linear response in r2SCAN gives Li5Ca3Ag2 in P4/mbm an electron-phonon coupling λ of 0.30.
linear response in PBEsol predicts that orthorhombic CuS in Cmcm has an electron-phonon coupling λ of 0.32.
linear response in r2SCAN predicts that LiRu2Si in Fm-3m has an electron-phonon coupling λ of 0.771.
linear response in PBEsol predicts that ZrTaC2 in R-3m has an electron-phonon coupling λ of 0.51.